Computed values

W2Si (I4/mcm) by rMS-RPBEl → unit cell volume (Z = 4) 173.0 Å³
Fe₆BSi₂ (P6̄2m, hexagonal) by DFT (PBEsol) → cell volume 93.59 Å³, number of formula units Z 1
Pb₂HfTiS₆ (Pmm2, orthorhombic) by DFT (PBE) → cell volume 258.8 Å³, number of formula units Z 1
BaSr₂ZrAl₂O₉ (P3̄m1, trigonal) by DFT-LDA → volume of the conventional unit cell (Z = 1) 177.8 Å³
half-Heusler ScNiBi (F4̄3m, cubic) by DFT (PBE) → volume of the unit cell 245.3 Å³, number of atoms in the cell 12, volume per atom 20.44 Å³
Pb₆SnSe₇ (I4/mmm, tetragonal) by HSE06 hybrid DFT → volume of the unit cell (28 atoms) 814.7 Å³
IrCo₄Ni₃ (P3m1, trigonal) by HSE06 hybrid DFT → unit cell volume (8 atoms) 97.29 Å³, volume per atom 12.16 Å³
V₅CoRu₆ (Cmmm, orthorhombic) by r2SCAN meta-GGA → unit cell volume 318.5 Å³, number of atoms in the cell 24
Ca₂Pd₃CuSi₄ (P4̄m2, tetragonal) by r2SCAN meta-GGA → unit-cell volume 171.7 Å³, number of atoms in the cell 10, volume per atom 17.17 Å³
Cs₂Th(SH)₂S₂ (P1̄, triclinic) by r²SCAN+rVV10 → unit cell volume 252.7 Å³, number of atoms in the cell 9
In₅GaAl₂As₈ (Amm2, orthorhombic) by HSE06 hybrid DFT → unit cell volume 840.2 Å³, number of atoms in the cell 32
PbSnTeSe (Pmm2, orthorhombic) by MS-B86bl → unit cell volume (8 atoms) 252.1 Å³